DFT results

Within rev-vdW-DF2, Ge2Si9C (space group P3m1) is found to have a cell volume (Z = 1) of 231.7 Å³.
MgO2Zn (space group R-3m, #166) was studied in DFT-PBE, where its cell volume (hexagonal axes) equals 237.5 Å³, its number of formula units Z equals 6 and its volume per atom equals 9.895 Å³.